Calculated properties

monoclinic HfO$_{2}$ in P2$_{1}$/c, Sr–Sn defect pair (Sr$_{Hf}$–Sn$_{Hf}$) by HSE06 hybrid DFT (remark: the host may rearrange around Sn_Hf–Sr_Hf(+1); a lower state of Sn_Hf–Sr_Hf(+1) may be missing) -> net spin moment (charge +1) 1 μB
BiNiPuO$_{6}$ in P$\bar{3}$1c by r²SCAN+U -> mean Bader charge (Bi) 2.12 e, mean Bader charge (Ni) 1.35 e, mean Bader charge (Pu) 2.74 e, mean Bader charge (O) -1.04 e
Rb$_{2}$ScPuO$_{6}$ in Fm$\bar{3}$m by HSE06 hybrid DFT -> calculated least direct gap 2.84 eV
AgBiOTe in P4/nmm, [001]–[110] shear strain: +2.25% by r2SCAN meta-GGA (remark: doubtful: the cell may not be fully relaxed) -> lowest optical phonon at the zone centre (negative if imaginary) 17.48 cm⁻¹
Ba5SeS4 in Immm by r²SCAN and r²SCAN+rVV10 -> electronic permittivity 4.49, ionic permittivity 8.13, refractive index 2.12, birefringence 0.000, reflectance below the gap 0.129, electronic polarisability 42.8 Å³ per formula unit
Y$_{2}$ScSn$_{2}$ in P4/mbm by r2SCAN meta-GGA -> site moments (Y) 0.03 μB, site moments (Sc) 0.11 μB
monoclinic Ga$_{2}$O$_{3}$, Cl–Al defect pair (Cl$_{O}$–Al$_{Ga}$) by r2SCAN meta-GGA -> lowest energy found relative to the nearest pair (charge +1, 3.53 Å apart) -0.02 eV, lowest energy found relative to the nearest pair (charge +1, 3.65 Å apart) -0.04 eV, lowest energy found relative to the nearest pair (charge +1, 4.4 Å apart) -0.10 eV
WO(P$_{2}$O$_{7}$) in Pnma by r2SCAN meta-GGA -> energy above hull 23 meV/atom, cohesive energy 5.65 eV/atom, density 4.00 g/cm³, formation energy with spin-orbit coupling -2.234 eV/atom